DFT results

AgZnIn3 in P21/m, #11 by DFT-r2SCAN -> orbital-resolved DOS at EF for Ag 4d (eV⁻¹ per Ag atom) 0.043, orbital-resolved DOS at EF for Zn 3d (eV⁻¹ per Zn atom) 0.009, orbital-resolved DOS at EF for In 5s (eV⁻¹ per In atom) 0.097, orbital-resolved DOS at EF for In 5p (eV⁻¹ per In atom) 0.33
YGa–6H-SiC(0001) interface by DFT-r2SCAN -> interface energy E_int 1.55 J/m2